DFT results

the magnesium mercury zinc selenide MgHg₂Zn₂Se₅ (I4̄m2) was studied in PET-MAD-S 1.6 (machine-learned potential), where its unit cell volume equals 522.1 Å³, its number of atoms in the cell equals 20 and its volume per atom equals 26.10 Å³.

CaIPZn (R3m) was studied in PBE, where its unit cell volume (hexagonal axes, 12 atoms) equals 349.3 Å³ and its volume per atom equals 29.11 Å³.

Within PET-OMat-S (machine-learned potential), the manganese nitride MnN (I4/mmm) is found to have a unit cell volume (Z = 2) of 33.54 Å³.

Within HSE06, Nb10Pb7 (P-31m) is found to have a unit cell volume (Z = 1) of 354.0 Å³.

B7O9F3 (R3) was studied in PBE, where its unit cell volume (hexagonal axes, 57 atoms) equals 1511 Å³.

Within r2SCANh, the indium gallium aluminum nitride InGa₂₄Al₇N₃₂ (P1) is found to have a unit cell volume of 716.2 Å³ and a number of atoms in the cell of 64.

Within r2SCAN+rVV10, Cl₂Te₂Th (C2/m) is found to have a unit cell volume of 636.8 Å³ and a number of atoms in the cell of 20.

Within HSE06, the iron scandium oxide FeScO₃ (R3m) is found to have a unit cell volume (hexagonal axes) of 168.6 Å³, a number of formula units Z of 3 and a volume per atom of 11.24 Å³.

Al₃C₂NTi₆ (P6₃22) was studied in r²SCAN, where its unit cell volume equals 326.5 Å³, its number of atoms in the cell equals 24 and its volume per atom equals 13.61 Å³.

RhSbTe (Pca2₁) was studied in r²SCAN, where its unit cell volume (Z = 4) equals 268.3 Å³ and its volume per atom equals 22.36 Å³.

Ga₉In₃S₉Se₂Te (P31m) was studied in MACE-MPA-0+D3(BJ) (machine-learned potential), where its unit cell volume (24 atoms) equals 587.0 Å³ and its volume per atom equals 24.46 Å³.

Within r²SCAN, B₂O₄Sr (P2₁/c) is found to have a unit cell volume of 171.8 Å³ and a number of formula units Z of 2.

Within MACE-MPA-0 (machine-learned potential), MgHg5S2Te4 (P3m1) is found to have a unit cell volume (12 atoms) of 400.5 Å³.

the calcium hydride CaH₂ (Fm3̄m) was studied in PBE, where its unit cell volume equals 159.7 Å³ and its number of atoms in the cell equals 12.

Within r²SCAN, Li2TiGeO5 (P4/nmm) is found to have a unit cell volume (18 atoms) of 193.1 Å³.

the iron boride FeB₂ (P6/mmm) was studied in PBEsol, where its unit cell volume (Z = 1) equals 21.33 Å³.